First-principles data

hexagonal Nb3B4Se (P-6m2) by r²SCAN → net moment per formula unit 0.00 μB
tetragonal Ta3W4C3 (P4/nmm) by r²SCAN → net moment per formula unit 0.00 μB
hexagonal AuGaSn (P-6m2) by r²SCAN → net moment per formula unit 0.00 μB
tetragonal LuCoC (P42/mmc) by PBEsol → net moment per formula unit 0.39 μB